Computed values

monoclinic Nb₂LuLaO₈ (Cm) by HSE06 (remark: doubtful: it includes the strain energy of another functional's geometry) -> LaNbO₄–LuNbO₄ mixing energy (Cmc21 endmembers as reference) 9.260 meV/atom